DFT results

| Crystal | Space group | Case | Method | Remark | Result |
|---|---|---|---|---|---|
| Cs2Ag2TiS4 | P42/mcm | - | r2SCAN+rVV10 and r2SCAN | - | mean energy of the longitudinal polar phonons 19 meV |
| CaAgP | Pnma | at 600 K | r2SCAN meta-GGA | - | single-grain lattice thermal conductivity κl (a axis, 100 nm grain) 0.81 W/m-K; b-axis κph within one 100 nm crystallite 0.89 W/m-K; lattice contribution to the thermal conductivity along c within one grain of size 100 nm 0.64 W/m-K |
| V2WO6 | P42/mnm | - | r2SCAN+U shifted to the HSE06 gap | - | long-wavelength refractive index 2.49; electronic dielectric constant 6.20; refractive index n (λ = 589 nm) 2.78; birefringence Δn at long wavelengths 0.026; birefringence at 589 nm 0.181; direct-transition absorption onset at α = 1 × 10⁴ cm⁻¹ 2.33 eV |
| PtHfTiO6 | P312 | (10-11) surface | r2SCAN+U | - | surface formation energy 1.4 J/m2 |
| RbNa2In3I6 | C2/m | - | r2SCAN+rVV10 | - | avg. Bader charge (Rb) 0.81 e; avg. Bader charge (Na) 0.87 e; avg. Bader charge (In) 0.63 e; avg. Bader charge (I) -0.74 e |
| Ti3AgC | Pm-3m | - | r2SCAN meta-GGA | - | formation energy -0.4 eV/atom |
| AlAs | - | O atom occupying an As lattice site | r2SCAN meta-GGA | - | (1+/0) defect level above the top of the valence band 1.16 eV; acceptor ionization energy (0/1−) 1.27 eV |
| Sr2(CN2)Cl2 | C2/m | - | evGW0 from r2SCAN | - | lowest direct quasiparticle bandgap at the evGW₀ level 7.35 eV |
| CdOsBr6 | C2/m | - | r2SCAN+rVV10 | - | magnetic moment 0.0 μB per atom |
| an amorphous solid of 10.0% Ga, 15.0% Ge, 75.0% Se by atoms | - | - | r2SCAN+rVV10 | a learned potential made the glass; its conductivities tend to be high | κ_min (Cahill-Pohl, 300 K) 0.26 W/m-K; glass-limit thermal conductivity from Cahill's formula for T ≫ ΘD 0.26 W/m-K; longitudinal elastic wave speed 2.18 km s⁻¹; transverse speed of sound 1.19 km s⁻¹ |
| Si6Sn5 | C2/c | - | PET-OMat-S (machine-learned potential) | - | volume per atom 22 Å3/atom |
| Zr2Ti3Ni2 | C2/m | - | r2SCAN meta-GGA | - | bulk modulus B 129 GPa |
| MnSnTeO6 | P-31c | - | r2SCAN+U | - | Curie–Weiss temperature -24 K |
| Fr2LiCmI6 | Fm-3m | - | r2SCAN+rVV10 | - | total magnetic moment 0.00 μB per formula unit |
| Ac3FeO6 | Cmc21 | - | r2SCAN+U | - | ⟨μ_spin(Fe)⟩ including induced moments 5 μ_B |
| 2H-BaNiO3 | P63/mmc | F atom occupying an O lattice site | r2SCAN with HSE06 band edges | further charges may be stable | (1+/0) defect level above the top of the valence band 1.78 eV; donor ionization energy (1+/0) 1.47 eV |
| La6Zn4AlIn | I4/mmm | - | DFT (PBEsol) | - | lowest optical-branch frequency at the BZ center (negative for an imaginary mode) 30.55 cm^-1 |
| C12H12N2Te2 | P-1 | - | r2SCANh | doubtful: the cell may not be fully relaxed | computed bandgap 2.1 eV |
| Tb2O(SeO3)2 | P42/ncm | - | r2SCAN shifted to the HSE06 gap | - | long-wavelength refractive index 1.96; electronic dielectric constant 3.83; refractive index n (λ = 589 nm) 1.99; birefringence Δn at long wavelengths 0.066; birefringence at 589 nm 0.073; Abbe number (νd) 40 |
| Cr3Se3S | Cm | - | r2SCAN meta-GGA | - | volume dependence of the magnetic moment, ∂ln m/∂ln V 0.35; hydrostatic bulk modulus 71.6 GPa |
| MnB2 | P6/mmm | Si substituting for Mn, 1 in 8 | DFT (PBEsol) | not the ground state | lattice parameter a 2.968 angstrom; unit cell dimension c 2.931 angstrom; average bond length at the dopant site (12 nearest neighbors) 2.235 angstrom; per-atom volume change ΔV/V0 1.670 % |
| TiV7O12 | P1 | - | r2SCAN+U and HSE06 | signs depend on the cell's orientation | d31 coefficient -1.0 pC/N; d32 coefficient -0.9 pC/N; d33 coefficient 3.0 pC/N; d34 coefficient 2.9 pC/N; d35 coefficient 2.7 pC/N; d36 coefficient 0.7 pC/N |
| Mg14CoCrO16 | P4/mmm | - | r2SCAN+U | - | free-carrier plasma frequency 1.24 eV; RMS Fermi velocity 3.55 ×10⁵ m/s; ρλ 137 ×10⁻¹⁶ Ω m²; minimum plasma energy ħω_p 0.03 eV; highest plasma frequency ωp in any direction 2.15 eV; resistivity scaling figure of merit ρλ for the best axis 45.8 ×10⁻¹⁶ Ω m² |
| YbYV2O8 | I-4m2 | - | r2SCAN shifted to the HSE06 gap | - | direct-transition absorption onset at α = 1 × 10⁴ cm⁻¹ 4.51 eV; computed absorption onset energy minus bandgap 0.02 eV; direct-transition absorption onset at α = 10 × 10⁴ cm⁻¹ 7.36 eV; direct absorption coefficient at 589 nm 0.00 per μm; ideal solar cell efficiency for a 0.5 μm thick absorber with direct absorption only 0.0 % |